Computed values

Calculations on MgAs2O4 (P42/mbc) with DFT-r2SCAN yield a Vzz(Mg) of 1.99 ×10²¹ V/m², a Mg quadrupolar asymmetry parameter ηQ of 0.38, a size of the Mg NMR quadrupolar coupling CQ of 9.58 MHz, a highest pure quadrupole resonance frequency of magnesium of 2.80 MHz, a Vzz(As) of -29.3 ×10²¹ V/m² and an As quadrupolar asymmetry parameter ηQ of 0.17.
Calculations on Fe4CaRbAs4 (P4/mmm, no. 123) with DFT-r2SCAN yield a Vzz(Rb) of -3.84 ×10²¹ V/m², a Rb quadrupolar asymmetry parameter ηQ of 0.20, a size of the Rb NMR quadrupolar coupling CQ of 12.4 MHz, a highest pure quadrupole resonance frequency of rubidium of 6.23 MHz, a Vzz(Ca) of 0.44 ×10²¹ V/m² and a Ca quadrupolar asymmetry parameter ηQ of 0.55.
Calculations on PuTlO4 (P2_1/c, no. 14) with r²SCAN+U yield a Vzz(Tl) of -8.22 ×10²¹ V/m² and a Tl quadrupolar asymmetry parameter ηQ of 0.85.
With DFT-r2SCAN, we obtain for EuB8O11(OH)4 (P21) a Vzz(Eu) of 12.9 ×10²¹ V/m², a Eu quadrupolar asymmetry parameter ηQ of 0.85, a size of the Eu NMR quadrupolar coupling CQ of 282 MHz and a highest pure quadrupole resonance frequency of europium of 76.6 MHz.
Calculations on Ca3P (P21/m) with r²SCAN+rVV10 yield a Vzz(P) of -2.81 ×10²¹ V/m².
With r²SCAN+rVV10, we obtain for C7H11MnN5O7 (P-1, no. 2) a Vzz(Mn) of 2.00 ×10²¹ V/m², a Mn quadrupolar asymmetry parameter ηQ of 0.66, a size of the Mn NMR quadrupolar coupling CQ of 16.0 MHz and a highest pure quadrupole resonance frequency of manganese of 4.47 MHz.
Calculations on Zr12AgAl3 (P4/mmm) with DFT-r2SCAN yield a Vzz(Ag) of 0.31 ×10²¹ V/m² and an Ag quadrupolar asymmetry parameter ηQ of 0.00.
Calculations on ordered Hf0.5Zr0.5PtCuIn (P-4m2, no. 115) with DFT-r2SCAN yield a Vzz(Hf) of 1.19 ×10²¹ V/m², a Hf quadrupolar asymmetry parameter ηQ of 0.00, a size of the Hf NMR quadrupolar coupling CQ of 97.2 MHz, a highest pure quadrupole resonance frequency of hafnium of 20.8 MHz, a Vzz(Zr) of -0.46 ×10²¹ V/m² and a Zr quadrupolar asymmetry parameter ηQ of 0.00.
With DFT-r2SCAN, we obtain for Zn6YCa2 (P6/mmm, no. 191) a Vzz(Ca) of -0.60 ×10²¹ V/m², a Ca quadrupolar asymmetry parameter ηQ of 0.00, a size of the Ca NMR quadrupolar coupling CQ of 0.591 MHz, a highest pure quadrupole resonance frequency of calcium of 0.127 MHz, a Vzz(Y) of -3.67 ×10²¹ V/m² and an Y quadrupolar asymmetry parameter ηQ of 0.00.
With DFT-r2SCAN, we obtain for PdNi4Hf (F-43m, no. 216) a Vzz(Hf) of 0.00 ×10²¹ V/m², a Vzz(Ni) of 0.72 ×10²¹ V/m², a Ni quadrupolar asymmetry parameter ηQ of 0.00, a size of the Ni NMR quadrupolar coupling CQ of 2.81 MHz, a highest pure quadrupole resonance frequency of nickel of 1.40 MHz and a Vzz(Pd) of 0.00 ×10²¹ V/m².
Calculations on ZnCoLa2Sb (P4/mmm, no. 123) with r²SCAN+rVV10 yield a Vzz(Sb) of 1.31 ×10²¹ V/m², a Sb quadrupolar asymmetry parameter ηQ of 0.00, a size of the Sb NMR quadrupolar coupling CQ of 17.2 MHz and a highest pure quadrupole resonance frequency of antimony of 5.17 MHz.
With DFT-r2SCAN, we obtain for AlCuPt3 (Cmcm, no. 63) a Vzz(Cu) of -2.08 ×10²¹ V/m², a Cu quadrupolar asymmetry parameter ηQ of 0.07, a size of the Cu NMR quadrupolar coupling CQ of 11.1 MHz, a highest pure quadrupole resonance frequency of copper of 5.54 MHz, a Vzz(Al) of -0.81 ×10²¹ V/m² and an Al quadrupolar asymmetry parameter ηQ of 0.05.